{"formula": "glassy Ge29Sb14Se57", "xc": "r2SCAN with HSE06's shift", "remark": "a learned potential made the glass", "optical constant n at 1550 nm": 3.169}
{"formula": "Ba10TiRu4O20", "sg": "Fmm2", "xc": "DFT (r2SCAN)", "Ti-site V_zz [×10²¹ V/m²]": -3.47, "asymmetry parameter η of the Ti EFG tensor": 0.12, "magnitude of C_Q(Ti) [MHz]": 20.8, "highest zero-field quadrupole resonance frequency of the Ti nuclei [MHz]": 4.44}
{"formula": "cubic SnF3 (100)/tetragonal Cu2CdSiTe4 (001) heterojunction", "xc": "r2SCAN+rVV10 with HSE06 band edges", "valence band step from the substrate to the film [eV]": -2.75, "conduction band step from the substrate to the film [eV]": 0.0835}
{"formula": "γ-Sr2GeSe4", "xc": "DFT (r2SCAN)", "bulk elastic modulus [GPa]": 31}
{"formula": "tetragonal ZnSnAs2 (100)/cubic ZnSe (100) heterojunction, lattice match 2", "xc": "hybrid DFT (HSE06)", "remark": "not checked against measurements", "valence band step from the substrate to the film [eV]": 1.38, "conduction band step from the substrate to the film [eV]": -0.30}
{"formula": "LiGdO2", "sg": "Pnma", "xc": "DFT (r2SCAN)", "n-type DOS effective mass [m_e]": 2.7, "N_c at room temperature [cm^-3]": 1.1e+20, "energy of the next same-spin conduction band above the lowest conduction band [eV]": 0.00, "effective hole mass [m_e]": 4.8, "hole DOS mass m_dh [m_e]": 9.4, "valence-band effective DOS at room temperature [cm^-3]": 7.3e+20}
{"formula": "LiLaPd6B (100) surface", "sg": "P4/nmm", "xc": "DFT (r2SCAN)", "surface energy σ [J/m²]": 1.4}
{"formula": "MgRh2SnO6", "sg": "R3", "xc": "DFT (r2SCAN)", "remark": "signs depend on the cell's orientation", "piezoelectric modulus d11 [pC/N]": -0.2, "piezoelectric modulus d14 [pC/N]": -0.2, "piezoelectric modulus d15 [pC/N]": -2.7, "piezoelectric modulus d22 [pC/N]": -1.3, "piezoelectric modulus d31 [pC/N]": -1.8, "piezoelectric modulus d33 [pC/N]": 3.7}
{"formula": "film of trigonal Ta2C (0001) on hexagonal Zn (0001)", "xc": "r2SCAN+rVV10", "interfacial work of separation [J/m²]": 3.37, "d_min (film–substrate) [angstrom]": 2.63, "contact potential difference [eV]": 0.85}
{"formula": "TmAgSe2", "sg": "P2_12_12_1", "xc": "DFT (r2SCAN)", "bulk elastic modulus [GPa]": 60}
{"formula": "glassy Ge33.33O66.67", "case": "S_{O}", "xc": "hybrid DFT (HSE06)", "remark": "this method failed its lab check; a learned potential made the glass", "σ of ε(+2/+1) − E_VBM over sites [eV]": 0.62, "σ of ε(+1/0) − E_VBM over sites [eV]": 0.30, "σ of ε(+2/0) − E_VBM over sites [eV]": 0.35}
{"formula": "CoTi2Se4", "sg": "C2/m", "xc": "DFT-PBEsol", "average volume per atom [Å³ per atom]": 17}
{"formula": "glassy Hf0.78Si0.22O0.8N0.8", "xc": "r2SCAN+rVV10", "remark": "a learned potential made the glass", "Cahill-Pohl lower limit to the thermal conductivity at room temperature [W/(m·K)]": 0.96, "glass-limit thermal conductivity from Cahill's formula for T ≫ Θ_D [W/(m·K)]": 1.1, "longitudinal sound velocity [km/s]": 5.11, "shear wave velocity [km/s]": 2.69}
{"formula": "La3Ru", "sg": "Pnma", "xc": "DFT (r2SCAN)", "plasma frequency ω_p [eV]": 1.8, "root-mean-square Fermi velocity [×10⁶ m/s]": 0.19, "logarithmic average phonon frequency ω_log [meV]": 6.5, "ħω̄_2 [meV]": 7.9, "product λ⟨ω²⟩ of electron-phonon coupling strength and mean-square phonon energy [meV²]": 72, "energy below which phonons contribute 50% of the EPC constant λ [meV]": 6.5}
{"formula": "orthorhombic perovskite SrRuO3 (010) on top of orthorhombic CaSnO3 (010)", "xc": "r2SCAN+rVV10 with HSE06 band edges", "remark": "this method failed a lab check: a barrier's change between two metals on one substrate", "electron injection barrier [eV]": 1.40, "hole injection barrier [eV]": 2.81}
{"formula": "Ca3Ga2P4", "sg": "C2/c", "xc": "DFT (r2SCAN)", "elastic constant C46 [GPa]": -5.8}
{"formula": "amorphous Hf50Mg50 oxynitride with 45% N", "xc": "DFT (r2SCAN)", "remark": "a learned potential made the glass", "zero-frequency dielectric constant": 16.968}
{"formula": "Mg4Pt3Ag", "sg": "R-3m", "xc": "DFT (r2SCAN)", "electronic density of states at the Fermi level N(E_F) [per eV per atom]": 0.31}
{"formula": "Hf4AgZn", "sg": "P4/mmm", "xc": "DFT (r2SCAN)", "G [GPa]": 64, "elastic modulus (E) [GPa]": 164}
{"formula": "LiAl3GeSb2", "sg": "P3m1", "xc": "DFT (r2SCAN)", "optical dielectric constant calculated with r2SCAN": 11.51}
{"formula": "Rb3Cu3P2", "sg": "R-3m", "xc": "r2SCAN+rVV10", "n-type DOS effective mass [m_e]": 0.98, "N_c at room temperature [cm^-3]": 2.4e+19, "energy distance from the lowest conduction band to the next [eV]": 1.06, "effective hole mass [m_e]": 1.4, "hole DOS mass m_dh [m_e]": 3.5, "valence-band effective DOS at room temperature [cm^-3]": 1.6e+20}
{"formula": "film of cubic Fe4N (111) on rhombohedral KPrTe2 (0001)", "xc": "r2SCAN+rVV10", "remark": "this method failed a lab check: work of separation", "interfacial work of separation [J/m²]": 0.43}
{"formula": "K2BaSn2S4", "sg": "C2/m", "xc": "r2SCAN+rVV10", "formation energy from the elements [eV per atom]": -1.2}
{"formula": "barium tetraphosphate (Ba3P4O13)", "sg": "P-1", "xc": "DFT (r2SCAN)", "bulk elastic modulus [GPa]": 52}